Within r2SCAN, SnBa4TeS4 in P21/m, no. 11 is found to have a volume of the unit cell (20 atoms) of 662.8 Å³ and a volume per atom of 33.14 Å³.